| Crystal | Symmetry | System | Method | Remark | Result | experiment |
|---|---|---|---|---|---|---|
| titanium platinum antimonide TiPt₆Sb | No. 123 | - | DFT (r2SCAN) | - | elastic constant C11 299 GPa; elastic constant C12 196 GPa; elastic constant C13 184 GPa; elastic constant C33 278 GPa; elastic constant C44 35.2 GPa; elastic constant C66 87.6 GPa | - |
| FeCoPt3 | P21/m | - | DFT (r2SCAN) | - | average QTAIM charge of Fe 0.92 e; average QTAIM charge of Co 0.53 e; average QTAIM charge of Pt -0.48 e | - |
| C8H24N4O20P4 | P-1 | - | r²SCAN with spin–orbit coupling | - | r2SCAN E_g w/ SOC 5.65 eV | - |
| Sc2Co2Ge2C | C2/m | - | DFT (r2SCAN) | - | magnetic moment per atom 0.0 μ_B/atom | - |
| Mg-Hg compound MgHg₂ | No. 139 | - | DFT (PBEsol) | - | calculated bandgap 0.0 eV | band gap = 0 eV (tI6 (MoSi2), a metal, no gap) |
| titanium copper telluride Ti₈Cu₃Te | No. 12 | - | HSE06+D3 | - | calculated bandgap 0.0 eV | - |
| Al₇BN₈ | No. 8 | B-on-Al antisite (B_Al), 2a (0.52, 0, 0.0) | hybrid DFT (HSE06) | - | ε(+/2+) − E_v 0.09 eV; E_c − ε(+/2+) 4.97 eV; ε(0/+) − E_v 0.86 eV; E_c − ε(0/+) 4.19 eV | - |
| cesium indium bromide Cs₅InBr₆ | No. 12 | - | r²SCAN+rVV10 | - | nearest-neighbour In–Br distance 3.38 angstrom; nearest-neighbour Cs–Br distance 3.55 angstrom | - |
| barium lanthanum niobium oxide Ba₂La₄Nb₂O₁₃ | No. 2 | - | DFT (r2SCAN) | - | magnetic moment per atom 0.0 μ_B/atom | - |
| BaCuScS3 | Cmcm | - | DFT (r2SCAN) | - | electron DOS effective mass 0.82 m₀; N_C (300 K) 1.9e+19 cm^-3; energy distance from the lowest conduction band to the next 0.32 eV; m_h* 0.84 m₀; hole density-of-states effective mass 0.97 m₀; effective density of states for holes at T = 300 K 2.4e+19 cm^-3 | - |
| magnesium aluminum iodide MgAl₂I₈ | No. 12 | - | r²SCAN+rVV10 | - | magnitude of C_Q(Al) 3.64 MHz; highest zero-field quadrupole resonance frequency of the Al nuclei 1.01 MHz | - |
| In₂Ba₇Se₆F₈ | No. 12 | - | DFT (r2SCAN) | - | Ba 5p PDOS per atom integrated over occupied states 5.9; occupied Ba 5p band centre relative to the VBM -11.79 eV; In 5s PDOS per atom integrated over occupied states 1.0; occupied In 5s band centre relative to the VBM -5.80 eV; In 5p PDOS per atom integrated over occupied states 1.4; occupied In 5p band centre relative to the VBM -3.44 eV | - |
| Zr-Ag compound ZrAg₂ | No. 139 | - | DFT (PBEsol) | - | electronic DOS in a window of about ±0.2 eV centered on the Fermi energy 0.547 states/eV per atom; average Fermi velocity 2.477 10⁵ m/s; Drude plasma energy ħω_p averaged over directions 2.263 eV; ω_p (basal plane) 2.504 eV; ω_p ∥ c 1.680 eV; bulk resistivity × MFP, directional mean 30.89 10⁻¹⁶ Ω m² | - |
| VRbSbI₆ | No. 149 | - | r²SCAN+U+rVV10 | - | magnitude of C_Q(V) 0.152 MHz; highest zero-field quadrupole resonance frequency of the V nuclei 0.033 MHz; V_zz at the Sb nucleus 0.88 ×10²¹ V/m²; Sb-site field-gradient asymmetry parameter 0.18; magnitude of C_Q(Sb) 11.6 MHz; highest zero-field quadrupole resonance frequency of the Sb nuclei 3.45 MHz | - |
| hexagonal Ge₂Sb₂Te₅ | No. 164 | p-type carriers | HSE06 with spin–orbit coupling | - | S (300 K, doping 1e+18 cm⁻³) 261 μV/K; S (300 K, doping 1e+19 cm⁻³) 147 μV/K; S (300 K, doping 1e+20 cm⁻³) 110 μV/K | - |
| yttrium titanium vanadium oxide Y₂TiVO₆ | No. 14 | - | r²SCAN+U | - | magnetic moment per atom 0.0 μ_B/atom | - |
| strontium zinc indium oxide Sr₂ZnInO₅ | No. 36 | - | DFT (r2SCAN) | - | energy above the ground-state hull 97 meV per atom; cohesive energy (E_coh) 4.56 eV per atom; density 5.92 g/cm^3 | - |
| AlSiO₃(101̄0) surface | No. 162 | 12.3 Å thick layer | DFT (r2SCAN) | - | CBM depth below vacuum 1.7 eV | - |
| weberite-type La3TaO7 | Cmcm | -1% uniaxial strain along [100] | PET-OMat-S (machine-learned potential) | - | volume 15 Å^3/atom | - |
| Mo₂Sn₂S₅Se₃ | No. 8 | - | TM | doubtful: it includes the strain energy of another functional's geometry | heat of formation -0.5 eV per atom | - |
| lithium nickel oxide LiNi₃O₄ | No. 12 | start: r²SCAN+U | G0W0@r²SCAN+U | - | energy separation between spin-up and spin-down conduction band minima from single-shot GW on r2SCAN+U 1.45 eV; valence band edge spin splitting (G0W0 on r2SCAN+U) 0.47 eV | - |
| chromium titanium fluoride CrTiF₆ | No. 12 | - | r²SCAN+U | has imaginary modes | lowest phonon frequency ω_min (imaginary shown as negative) -40 1/cm; maximum phonon frequency 701 1/cm; maximum ω_LO(Γ) 701 1/cm | - |
| V-Mo-Co compound VMoCo₆ | No. 187 | - | DFT (r2SCAN) | - | V atomic magnetic moment μ(V) -1.00 Bohr magnetons; Mo atomic magnetic moment μ(Mo) -0.39 Bohr magnetons | - |
| W-Ni-Rh compound WNi₆Rh₂ | No. 12 | - | DFT (r2SCAN) | - | heat of formation 0.0 eV per atom | - |